Calculated properties

Crystal, Symmetry, System, Functional, Remark, Result
Cu3TaTe2Se2, Cmm2, "gap: HSE06, wavelength: 589, thickness: 500", "r2SCAN with independent particles and HSE06's gap, where absorption reaches 1 per μm", "by direct transitions alone, 0.73 eV above the indirect gap", photon energy at which the absorption coefficient reaches 1 μm⁻¹ 2.62 eV
NiScP, F-43m, -, "r2SCAN with independent particles and r2SCAN's gap, where absorption reaches 1 per μm", "by direct transitions alone, 0.73 eV above the indirect gap", photon energy at which the absorption coefficient reaches 1 μm⁻¹ 1.42 eV
ZnMg2BN3, P63/mmc, -, "r2SCAN+rVV10 with independent particles and HSE06's gap, where absorption reaches 1 per μm", -, photon energy at which the absorption coefficient reaches 1 μm⁻¹ 2.13 eV
LiCuO2, P21/c, "gap: HSE06, wavelength: 589, thickness: 500", "r2SCAN+rVV10 with independent particles and HSE06's gap, where absorption reaches 1 per μm", "by direct transitions alone, 0.14 eV above the indirect gap", photon energy at which the absorption coefficient reaches 1 μm⁻¹ 2.53 eV
HfBa2SbO6, R3m, "gap: G0W0, wavelength: 589, thickness: 500", "r2SCAN with independent particles and G0W0's gap, where absorption reaches 1 per μm", "by direct transitions alone, 0.04 eV above the indirect gap", photon energy at which the absorption coefficient reaches 1 μm⁻¹ 3.91 eV
BaLiBS3, P21/c, -, "r2SCAN+rVV10 with independent particles and HSE06's gap, where absorption reaches 1 per μm", 0.78 eV above the gap, photon energy at which the absorption coefficient reaches 1 μm⁻¹ 3.83 eV
PdICl, P21/c, -, "an independent-particle absorption spectrum (r2SCAN+rVV10, shifted to HSE06's gap)", -, photon energy at which the absorption coefficient reaches 1 μm⁻¹ 1.79 eV; high-frequency dielectric constant ε∞ in the independent-particle approximation 8.86; spread in the absorption edge across light polarizations 0.30 eV; calculated offset of the absorption edge above Eg 0.01 eV
rhombohedral AlLaO3, -, -, "an independent-particle absorption spectrum (r2SCAN, shifted to HSE06's gap)", "by direct transitions alone, 0.50 eV above the indirect gap", photon energy at which the absorption coefficient reaches 1 μm⁻¹ 5.81 eV